Computed values

With DFT (r2SCAN), we obtain for cubic ScNiIrAl (F4̄3m, No. 216) an E_form of -0.85 eV per atom. With r2SCAN+rVV10, we obtain for cubic Cs₃Sn₄Br₁₂ (Im3̄m, No. 229) an E_form of -1.22 eV per atom.